Calculated properties

Q: What does DFT-PBEsol give for zinc selenide (ZnSe) (Fm-3m, cubic)?
A: The volume of the unit cell (8 atoms) is 146.3 Å³.

Task: estimate the HSE12 result for Ti2Au2CuZnAl2 (P-4m2, tetragonal).
Answer: volume of the unit cell (8 atoms) 123.4 Å³

Q: What does GFN1-xTB (tight binding) give for Si3Ge2Sn (P3m1, trigonal)?
A: The volume of the unit cell (6 atoms) is 145.4 Å³.

Q: What does PET-OMAD-S (machine-learned potential) give for InGaS3 (Cc, monoclinic)?
A: The volume of the unit cell (20 atoms) is 475.9 Å³.

Q: What does r²SCAN+rVV10 give for Ca12SbCl27 (R-3, rhombohedral)?
A: The volume of the unit cell (hexagonal axes) is 2933 Å³ and the number of atoms in the cell is 120.

Q: What does DFT-PBEsol give for ZnIn2SnN4 (I-4)?
A: The volume of the unit cell is 230.7 Å³ and the number of atoms in the cell is 16.

Q: What does r²SCAN+U give for MgFe(SeO4)2 (I-4m2, tetragonal)?
A: The volume of the unit cell is 280.1 Å³, the number of formula units Z is 2 and the volume per atom is 11.67 Å³.

Q: What does DFT-r2SCAN give for Rh6Sn4B (P6_3/mmc, hexagonal)?
A: The volume of the unit cell (Z = 2) is 375.3 Å³.

Task: estimate the DFT-r2SCAN result for LiFeS2 (Cm, monoclinic).
Answer: volume of the unit cell (24 atoms) 475.0 Å³

Q: What does DFT-r2SCAN give for La3Ni2Ga3 (Cmcm, orthorhombic)?
A: The volume of the unit cell is 708.5 Å³ and the number of atoms in the cell is 32.

Task: estimate the DFT (LDA) result for zirconium monogermanide (ZrGe) (Fm-3m, cubic).
Answer: volume of the unit cell 154.2 Å³ and number of formula units Z 4

Task: estimate the DFT-PBEsol result for Ti4In3 (P6/mmm, hexagonal).
Answer: volume of the unit cell 129.8 Å³, number of atoms in the cell 7 and volume per atom 18.54 Å³

Task: estimate the DFT-r2SCAN result for GeSiO4 (I-4, tetragonal).
Answer: volume of the unit cell 184.0 Å³, number of formula units Z 2 and volume per atom 15.33 Å³

Q: What does DFT-r2SCAN give for La2Y5Hf6N15 (C2/m, monoclinic)?
A: The volume of the unit cell (56 atoms) is 771.7 Å³.

Task: estimate the DFT-r2SCAN result for Lu3AlO (Pm-3m, cubic).
Answer: volume of the unit cell 96.46 Å³ and number of atoms in the cell 5

Q: What does DFT-PBE give for calcium tungstate (CaWO4) (I4_1/a, tetragonal)?
A: The volume of the unit cell is 322.2 Å³ and the number of atoms in the cell is 24.

Q: What does rev-vdW-DF2 give for LaPdTe (P-6m2)?
A: The volume of the unit cell is 77.50 Å³, the number of atoms in the cell is 3 and the volume per atom is 25.83 Å³.

Task: estimate the DFT-r2SCAN result for Sc2MnOs (Fm-3m, cubic).
Answer: volume of the unit cell 280.0 Å³, number of formula units Z 4 and volume per atom 17.50 Å³

Q: What does DFT-r2SCAN give for V5MnRu6 (Cmmm)?
A: The volume of the unit cell is 322.1 Å³ and the number of atoms in the cell is 24.

Q: What does DFT-HSE06 give for ordered Sc3Al0.5Ga0.5O (Fmmm, orthorhombic)?
A: The volume of the unit cell (40 atoms) is 680.2 Å³.

Q: What does DFT (LDA) give for ZnSbS3 (C2/m)?
A: The volume of the unit cell (Z = 4) is 437.1 Å³.

Q: What does DFT-r2SCAN give for Hf3Ni4As4 (Pm, monoclinic)?
A: The volume of the unit cell is 173.7 Å³ and the number of atoms in the cell is 11.

Task: estimate the DFT-PBEsol result for dolomite-type BaB2TiO6.
Answer: volume of the unit cell (hexagonal axes) 356.9 Å³ and number of atoms in the cell 30

Q: What does DFT-PBEsol give for 3R-copper aluminum oxide?
A: The volume of the unit cell (hexagonal axes) is 119.1 Å³, the number of atoms in the cell is 12 and the volume per atom is 9.926 Å³.